compound & space group & method & L* & CIELAB a* & b* & C* \\
\hline
Ca2Mg3Ir2Ga & Cm & DFT-r2SCAN & 79 & 2 & 1 & 2 \\
Ca4AlSn3 & I4/mcm & DFT-r2SCAN & 76 & -1 & -4 & 5 \\
Zr5In3Se & P63/mcm & DFT-r2SCAN & 75 & 0.00 & 2 & 2 \\
BaCa2Au6 & Immm & DFT-r2SCAN & 76 & -1 & 3 & 4 \\
Y4SiPS2 & P2/m & DFT-r2SCAN & 62 & 1 & 2 & 2 \\
La2Pd2Pt & Immm & DFT-r2SCAN & 71 & 2 & 2 & 3 \\
ordered Hf0.5Ti0.5B2 & P6/mmm & DFT-r2SCAN & 79 & -1 & 4 & 4 \\
TaNb6Pt & Amm2 & DFT-r2SCAN & 85 & -1 & 7 & 7 \\